Computed values

crystal & symmetry & functional & result \\
\hline
Zn$_2$O(CN$_2$) & P4/nmm & r²SCAN+rVV10 & conventional cell volume 128.8 Å³; number of atoms in the cell 12 \\
Sc2ZrGaC & P4/mmm & PET-OMat-S (machine-learned potential) & volume of the unit cell 90.12 Å³; number of formula units Z 1 \\